DFT results

rhombohedral VO(OH) (R3m, No. 160) was studied in r²SCAN+rVV10, where its unit cell volume (hexagonal axes, Z = 3) equals 106.8 Å³ and its volume per atom equals 8.900 Å³.

Within r²SCAN+rVV10, tetragonal Mg-Ti-Co compound MgTi4Co5 (P4/mmm, No. 123) is found to have a conventional cell volume of 133.1 Å³, a number of atoms in the cell of 10 and a volume per atom of 13.31 Å³.

Within MACE-MPA-0+D3(BJ) (machine-learned potential), CdSbS2Br (C2/m) is found to have a cell volume V (Z = 4) of 490.8 Å³.

triclinic hafnium titanium iron antimonide HfTiFe3Sb2 (P1, No. 1) was studied in MACE-MPA-0 (machine-learned potential), where its unit-cell volume (Z = 3) equals 329.1 Å³.

tetragonal Sc-Fe-Co compound Sc3FeCo2 (P4/mmm, No. 123) was studied in r2SCAN, where its unit cell volume equals 96.78 Å³ and its number of formula units Z equals 1.

SmScO3 (Pnma) was studied in PBE+D3, where its unit-cell volume (Z = 4) equals 253.4 Å³.

Within PBEsol, tetragonal Fe-Rh compound FeRh4 (I4/mmm, No. 139) (remark: not the ground state) is found to have a unit cell volume of 130.7 Å³, a number of formula units Z of 2 and a volume per atom of 13.07 Å³.

Within r2SCAN, orthorhombic cesium copper sulfide CsCuS2 (Cmcm, No. 63) is found to have a conventional cell volume of 543.0 Å³ and a number of formula units Z of 4.

Within PET-OMat-S (machine-learned potential), LiSc3 (Pm-3m) is found to have a conventional cell volume (Z = 1) of 93.70 Å³.

Within r²SCAN+D3(BJ), triclinic Hf2ZrTiS4Se4 (P1, No. 1) is found to have a unit-cell volume of 276.7 Å³ and a number of formula units Z of 1.

triclinic Zn6S2TeSe3 (P1, No. 1) was studied in MACE-MPA-0 (machine-learned potential), where its unit cell volume (12 atoms) equals 280.6 Å³.

Within HSE06, tetragonal BaCa2AlO4F (I4/mcm, No. 140) is found to have a unit cell volume (Z = 4) of 483.2 Å³.

Within r2SCAN, hexagonal lithium chloride LiCl (P63/mmc, No. 194) is found to have a cell volume V (Z = 2) of 78.51 Å³ and a volume per atom of 19.63 Å³.

Within PBEsol, In4GaSb5 (Imm2) is found to have a volume of the unit cell of 667.4 Å³ and a number of formula units Z of 2.

Within PET-MAD-S 1.6 (machine-learned potential), tetragonal copper bismuth oxide CuBiO4 (I-4, No. 82) is found to have a cell volume V (Z = 2) of 172.7 Å³ and a volume per atom of 14.39 Å³.

tetragonal francium magnesium hydride Fr2MgH4 (I4/mmm, No. 139) was studied in r2SCAN, where its cell volume (14 atoms) equals 288.0 Å³ and its volume per atom equals 20.57 Å³.